First-principles data

Within r2SCAN's bands fitted to HSE06's (with spin-orbit coupling), Ba2CdAsP (Cmc2_1) is found to have a band gap of the bands used, in HSE06 with spin-orbit coupling of 1.13 eV.